Computed values

With TPSS, we obtain for Li5InO4 (No. 10) a volume of the unit cell of 93.33 Å³, a number of formula units Z of 1 and a volume per atom of 9.333 Å³.

Calculations on NbTi2W3N6 (No. 156) with r²SCAN yield a volume of the unit cell of 121.0 Å³ and a number of atoms in the cell of 12.

Calculations on fluorite-type CoSi2 (Fm-3m) with PBE yield a volume of the unit cell (12 atoms) of 155.0 Å³.

With PBEsol, we obtain for Ba2H3Br (P-3m1) a volume of the unit cell of 124.3 Å³, a number of atoms in the cell of 6 and a volume per atom of 20.72 Å³.